DFT-r2SCAN gives BeP<sub>2</sub> in P4<sub>1</sub>2<sub>1</sub>2, No. 92 a root-mean-square displacement of Be along one axis at 298 K of 0.083 Å and a root-mean-square displacement of P along one axis at 298 K of 0.071 Å.

r2SCAN+rVV10 gives MgSe in P63/m a root-mean-square displacement of Mg along one axis at 298 K of 0.140 Å and a root-mean-square displacement of Se along one axis at 298 K of 0.138 Å.

DFT-r2SCAN gives ZrIr in Cmcm, No. 63 a root-mean-square displacement of Zr along one axis at 298 K of 0.067 Å and a root-mean-square displacement of Ir along one axis at 298 K of 0.072 Å.

r2SCAN+rVV10 gives Cs<sub>2</sub>Au<sub>2</sub>TiTe<sub>4</sub> in C222, No. 21 a root-mean-square displacement of Cs along one axis at 298 K of 0.155 Å, a root-mean-square displacement of Au along one axis at 298 K of 0.157 Å, a root-mean-square displacement of Ti along one axis at 298 K of 0.107 Å and a root-mean-square displacement of Te along one axis at 298 K of 0.127 Å.

DFT-r2SCAN predicts that Sc4Co7Ge6 in Im-3m has a root-mean-square displacement of Sc along one axis at 298 K of 0.074 Å, a root-mean-square displacement of Co along one axis at 298 K of 0.065 Å and a root-mean-square displacement of Ge along one axis at 298 K of 0.067 Å.

DFT-r2SCAN gives ZnIr<sub>2</sub>S<sub>4</sub> in Fd-3m, No. 227 a root-mean-square displacement of Zn along one axis at 298 K of 0.088 Å, a root-mean-square displacement of Ir along one axis at 298 K of 0.057 Å and a root-mean-square displacement of S along one axis at 298 K of 0.067 Å.

DFT-r2SCAN gives chalcopyrite Ga<sub>2</sub>AsP in I-42d, No. 122 a root-mean-square displacement of Ga along one axis at 298 K of 0.087 Å, a root-mean-square displacement of As along one axis at 298 K of 0.081 Å and a root-mean-square displacement of P along one axis at 298 K of 0.080 Å.

r2SCAN+rVV10 predicts that BiSb<sub>2</sub>Te<sub>3</sub> in P-3m1, No. 164 has a root-mean-square displacement of Bi along one axis at 298 K of 0.121 Å, a root-mean-square displacement of Sb along one axis at 298 K of 0.121 Å and a root-mean-square displacement of Te along one axis at 298 K of 0.107 Å.

DFT-r2SCAN gives TlPrMo<sub>2</sub>O<sub>8</sub> in P4/nnc, No. 126 a root-mean-square displacement of Tl along one axis at 298 K of 0.171 Å, a root-mean-square displacement of Pr along one axis at 298 K of 0.081 Å, a root-mean-square displacement of Mo along one axis at 298 K of 0.086 Å and a root-mean-square displacement of O along one axis at 298 K of 0.115 Å.

DFT-r2SCAN predicts that Mg<sub>6</sub>SiO<sub>8</sub> in Fm-3m, No. 225 has a root-mean-square displacement of Mg along one axis at 298 K of 0.064 Å, a root-mean-square displacement of Si along one axis at 298 K of 0.052 Å and a root-mean-square displacement of O along one axis at 298 K of 0.061 Å.

DFT-r2SCAN predicts that Gadox (Gd<sub>2</sub>O<sub>2</sub>S) has a root-mean-square displacement of Gd along one axis at 298 K of 0.063 Å, a root-mean-square displacement of O along one axis at 298 K of 0.075 Å and a root-mean-square displacement of S along one axis at 298 K of 0.075 Å.

DFT-r2SCAN predicts that BeSnAsP in Cc, No. 9 has a root-mean-square displacement of Be along one axis at 298 K of 0.095 Å, a root-mean-square displacement of Sn along one axis at 298 K of 0.084 Å, a root-mean-square displacement of As along one axis at 298 K of 0.082 Å and a root-mean-square displacement of P along one axis at 298 K of 0.082 Å.